r2SCAN run on CaAu (No. 221) finished: magnetic moment = 0.00 μB/formula unit
r2SCAN+U run on FeGaV2O8 (No. 12) finished: magnetic moment = 0.00 μB/formula unit
r2SCAN+rVV10 run on TiTaC2 (No. 166) finished: magnetic moment = 0.00 μB/formula unit
PBEsol+SOC run on chromium monosulfide (No. 194) (remark: not the ground state) finished: magnetic moment = 3.60 μB/formula unit
WC run on YFe3GaBi (No. 187) (remark: not the ground state) finished: magnetic moment = 5.15 μB/formula unit
r2SCAN run on Mn6B5C (No. 38) finished: magnetic moment = 13.64 μB/formula unit
PBEsol run on Ru3Cu2Co2 (C2/m) (remark: another spin order may be lower) finished: magnetic moment = 2.63 μB/formula unit
r2SCAN+rVV10 run on Sb3OTe3 (No. 176) finished: magnetic moment = 0.00 μB/formula unit
PBEsol run on Rh6GeAs3 (No. 187) finished: magnetic moment = 0.00 μB/formula unit
r2SCAN run on KZr2Ir2Pt2AlAs2 (No. 160) finished: magnetic moment = 0.00 μB/formula unit
B3LYP run on PbZn8Be8Ge15N32 (No. 81) finished: magnetic moment = 0.00 μB/formula unit
r2SCAN+rVV10 run on PdRuF7 (No. 74) finished: magnetic moment = 1.00 μB/formula unit
TM run on MnFePdGa (No. 216) (remark: another spin order may be lower) finished: magnetic moment = 4.13 μB/formula unit
HSE06 run on Co3Ni2 (No. 12) (remark: doubtful: the cell isn't fully relaxed; another spin order may be lower) finished: magnetic moment = 7.46 μB/formula unit
r2SCAN run on La3CuO5 (No. 156) (remark: the magnetic order is undecided) finished: magnetic moment = 0.04 μB/formula unit
TPSS run on LaRuCrSi2 (No. 119) (remark: another spin order may be lower) finished: magnetic moment = 2.19 μB/formula unit
r2SCAN run on Pd5Au2In2 (Cmcm) finished: magnetic moment = 0.00 μB/formula unit
r2SCAN+U run on Fe2IrO6 (No. 136) finished: magnetic moment = 0.00 μB/formula unit
r2SCAN+rVV10 run on vacancy-ordered double perovskite rubidium hexachloropalladate(IV) finished: magnetic moment = 0.00 μB/formula unit
r2SCAN run on Li2AgAl2 (No. 166) finished: magnetic moment = 0.00 μB/formula unit
r2SCAN run on Pt2InSb (No. 187) finished: magnetic moment = 0.00 μB/formula unit
r2SCAN run on Lu2IrCrO8 (No. 65) (remark: another spin order may be lower) finished: magnetic moment = 3.01 μB/formula unit
PBE run on NbGeSb (No. 139) finished: magnetic moment = 0.00 μB/formula unit
r2SCAN run on Fe2Te3S (No. 6) finished: magnetic moment = 0.23 μB/formula unit
r2SCAN run on Mn5Ir3 (No. 55) finished: magnetic moment = 3.62 μB/formula unit
PBEsol run on OsSb3 (No. 204) finished: magnetic moment = 0.00 μB/formula unit
r2SCAN run on BaCuScS3 (Cmcm) finished: magnetic moment = 0.00 μB/formula unit
r2SCAN+rVV10 run on Ca(N3)2 (Fddd) finished: magnetic moment = 0.00 μB/formula unit
PBEsol run on Ag6Co (No. 148) (remark: another spin order may be lower) finished: magnetic moment = 1.70 μB/formula unit
r2SCAN run on CsTiS2 (Immm) (remark: the magnetic order is undecided) finished: magnetic moment = 0.00 μB/formula unit
r2SCAN run on YGeTaO6 (P312) finished: magnetic moment = 0.00 μB/formula unit
PBEsol+SOC run on Ni5PdIn2 (No. 139) (remark: another spin order may be lower) finished: magnetic moment = 1.36 μB/formula unit